DFT results

Rb3AuCl2 [I4/mmm]; r2SCAN+rVV10 shifted to the HSE06 gap; refractive index n (λ → ∞) 1.77; high-frequency dielectric constant 3.15; refractive index n (λ = 589 nm) 1.85; optical birefringence (λ → ∞) 0.033; Δn at 589 nm 0.059; Abbe number V_d 12
Rb2Li2PbO4 [#12]; r2SCAN shifted to the HSE06 gap; refractive index n (λ → ∞) 1.92; high-frequency dielectric constant 3.69; refractive index n (λ = 589 nm) 1.99; optical birefringence (λ → ∞) 0.092; Δn at 589 nm 0.107; Abbe number V_d 16
C8H16N2O4 [#14]; r2SCAN+rVV10 shifted to the HSE06 gap; refractive index n (λ → ∞) 1.61; high-frequency dielectric constant 2.58; refractive index n (λ = 589 nm) 1.62; optical birefringence (λ → ∞) 0.123; Δn at 589 nm 0.132; Abbe number V_d 56
YbCoO3 [Pnma]; r2SCAN+U shifted to the HSE06 gap; refractive index n (λ → ∞) 2.28; high-frequency dielectric constant 5.18; refractive index n (λ = 589 nm) 2.36; optical birefringence (λ → ∞) 0.027; Δn at 589 nm 0.050; Abbe number V_d 17
La3TcO6(BO3) [#173]; r2SCAN shifted to the HSE06 gap; refractive index n (λ → ∞) 2.13; high-frequency dielectric constant 4.53; refractive index n (λ = 589 nm) 2.21; optical birefringence (λ → ∞) 0.080; Δn at 589 nm 0.109; threshold energy for direct absorption of 1 per micrometer 2.55 eV
FeAsSe [#14]; r2SCAN shifted to the HSE06 gap; refractive index n (λ → ∞) 4.37; high-frequency dielectric constant 19.1; refractive index n (λ = 589 nm) 4.91; optical birefringence (λ → ∞) 0.015; Δn at 589 nm 0.505; threshold energy for direct absorption of 1 per micrometer 1.32 eV
CuAu-type CuInTe2; r2SCAN+rVV10 shifted to the HSE06 gap; refractive index n (λ → ∞) 3.21; high-frequency dielectric constant 10.3; refractive index n (λ = 589 nm) 3.74; optical birefringence (λ → ∞) 0.151; Δn at 589 nm 0.342; threshold energy for direct absorption of 1 per micrometer 0.90 eV [measured: CuInTe2 (I-42d): refractive index = 3.05 (300 K, long-wavelength limit); CuInTe2 (chalcopyrite, I-42d): electronic permittivity = 9.2]
ZnInGaTe4 [I-4]; r2SCAN shifted to the HSE06 gap + SOC; refractive index n (λ → ∞) 2.94; high-frequency dielectric constant 8.64; refractive index n (λ = 589 nm) 3.51; optical birefringence (λ → ∞) 0.010; Δn at 589 nm 0.035; threshold energy for direct absorption of 1 per micrometer 1.73 eV
Na2SrAsH [P4/mmm]; r2SCAN shifted to the HSE06 gap; refractive index n (λ → ∞) 2.55; high-frequency dielectric constant 6.51; refractive index n (λ = 589 nm) 3.25; optical birefringence (λ → ∞) 0.087; Δn at 589 nm 0.475; threshold energy for direct absorption of 1 per micrometer 2.11 eV
Y(SH)2Cl [#11]; r2SCAN+rVV10 shifted to the HSE06 gap; refractive index n (λ → ∞) 2.04; high-frequency dielectric constant 4.17; refractive index n (λ = 589 nm) 2.10; optical birefringence (λ → ∞) 0.042; Δn at 589 nm 0.056; Abbe number V_d 24
CuMg30TiO32 [#123]; r2SCAN+U shifted to the HSE06 gap; refractive index n (λ → ∞) 1.70; high-frequency dielectric constant 2.88; refractive index n (λ = 589 nm) 1.71; optical birefringence (λ → ∞) 0.034; Δn at 589 nm 0.041; Abbe number V_d 58
Cs2RbI3 [P-3m1]; r2SCAN+rVV10 shifted to the HSE06 gap; refractive index n (λ → ∞) 1.70; high-frequency dielectric constant 2.89; refractive index n (λ = 589 nm) 1.74; optical birefringence (λ → ∞) 0.002; Δn at 589 nm 0.002; Abbe number V_d 27
MnNbO3 [#2]; r2SCAN+U shifted to the HSE06 gap; refractive index n (λ → ∞) 2.46; high-frequency dielectric constant 6.04; refractive index n (λ = 589 nm) 2.77; optical birefringence (λ → ∞) 0.459; Δn at 589 nm 0.676; threshold energy for direct absorption of 1 per micrometer 1.84 eV
Cs3Er2Br9 [#167]; r2SCAN+rVV10 shifted to the HSE06 gap; refractive index n (λ → ∞) 1.81; high-frequency dielectric constant 3.27; refractive index n (λ = 589 nm) 1.84; optical birefringence (λ → ∞) 0.018; Δn at 589 nm 0.020; Abbe number V_d 33
Bi14MoO24 [#1]; r2SCAN shifted to the HSE06 gap + SOC; refractive index n (λ → ∞) 2.32; high-frequency dielectric constant 5.40; refractive index n (λ = 589 nm) 2.44; optical birefringence (λ → ∞) 0.017; Δn at 589 nm 0.020; Abbe number V_d 15
AcO(OH) [#4]; r2SCAN shifted to the HSE06 gap; refractive index n (λ → ∞) 1.84; high-frequency dielectric constant 3.37; refractive index n (λ = 589 nm) 1.86; optical birefringence (λ → ∞) 0.030; Δn at 589 nm 0.031; Abbe number V_d 48